According to HSE06+D3, ordered In₀.₆₂₅Ga₀.₃₇₅Se₀.₈₇₅S₀.₁₂₅ in P3m1 (at a pressure of 1.5 GPa) has a calculated band-gap energy of 1.29 eV.
According to r²SCAN with spin–orbit coupling, mobile holes (h⁺) in beta-PbF₂ has a peak τ-scaled power factor σS²/τ at 300 K of 49 ×10¹⁰ W/(m K² s), a peak τ-scaled power factor σS²/τ at 600 K of 63 ×10¹⁰ W/(m K² s) and a peak τ-scaled power factor σS²/τ at 900 K of 68 ×10¹⁰ W/(m K² s).
According to r²SCAN+rVV10, Ba1 Ca1 Mg1 Sb2 in Cmc2₁ has a vibrational free energy F_vib at T = 50 K of 23 meV/atom, a vibrational free energy F_vib at T = 100 K of 17 meV/atom, a vibrational free energy F_vib at T = 200 K of -8 meV/atom, a vibrational free energy F_vib at T = 298 K of -44 meV/atom, a vibrational free energy F_vib at T = 600 K of -200 meV/atom and a vibrational free energy F_vib at T = 1000 K of -467 meV/atom.
At the rMS-RPBEl level, Al5 In2 P7 in I4̄m2 shows a calculated smallest direct gap of 1.692 eV.
According to r2SCAN meta-GGA, Al4 Cu1 Y2 Zn3 in P4̄m2 (remark: metallic, and in good metals electrons carry most of the heat) has a B/G of 1.89, a longitudinal sound velocity of 5.49 km s⁻¹, a vt of 3.06 km s⁻¹, a mean acoustic wave velocity of 3.41 km s⁻¹, a ΘD of 387 K and a theoretical minimum κL of 0.94 W m⁻¹ K⁻¹.
According to HSE06 hybrid DFT, Ni1 Si1 Ta1 in C2/m has a cell volume per atom of 13.3 Å3/atom.
According to r2SCAN meta-GGA, the (110) surface plane of Mo1 O6 Rh2 in P4₂/mnm (terminated by O (out of 3 O), with 2 O (out of 3 O) and Rh₄Mo₂O₆ beneath) has a specific surface energy of 1.29 J m⁻².
At the r2SCAN meta-GGA level, the random-alloy phase of ScₓIn₁₋ₓNbO₄ (x = 0.25) in P2/c shows a ΔHf of -2.72 eV per atom.
According to r2SCAN meta-GGA, Ba2 La1 O6 Ta1 in C2/m (at a pressure of 10 GPa) (remark: without LO-TO splitting) has a highest optical phonon frequency at Γ of 838 cm⁻¹.
At the r2SCAN meta-GGA level, Ga8 Y3 in C2/m shows a second-order elastic constant C11 of 199 GPa, a second-order elastic constant C12 of 43.7 GPa, a second-order elastic constant C13 of 38.4 GPa, a second-order elastic constant C22 of 130 GPa, a second-order elastic constant C23 of 52.0 GPa and a second-order elastic constant C33 of 140 GPa.
According to PBE0, the neutral point defect Ti_Zr (8-fold site) in ordered Zr₀.₇₅Ti₀.₂₅O₂ in I4̄2m (supercell of 24 atoms) has a calculated largest eigenvalue gap in the neighborhood of the Fermi level of 4.734 eV and a calculated HOMO-LUMO energy gap ΔEHL of 4.734 eV.
At the r²SCAN+rVV10 level, Sn2MoSe2Te4 in P3m1 shows a DOS near EF (about ±0.2 eV) of 0.455 states/eV per atom.
According to r2SCAN meta-GGA, CaTiVIr2 in I-4m2 has a ρλ along the worst axis of 16.4 ×10⁻¹⁶ Ω m².
According to r2SCAN meta-GGA, Ca1 S4 Sn3 in Cmmm has an average QTAIM charge of Ca of 1.52 e, an average QTAIM charge of Sn of 1.06 e and an average QTAIM charge of S of -1.18 e.
According to r²SCAN+U+rVV10, Ba1 Br5 Mn1 in C2/c has a nearest-neighbour bond length d(Mn–Br) of 2.45 Å and a nearest-neighbour bond length d(Ba–Br) of 3.31 Å.
According to r2SCAN meta-GGA, Ca2 N1 Ni1 Pt1 in P4/mmm has a calculated band gap including spin-orbit coupling of 0.00 eV.